With DFT-r2SCAN, we obtain for Cd2HgBeTe4 (Cm) a volume of the unit cell (16 atoms) of 508.7 Å³.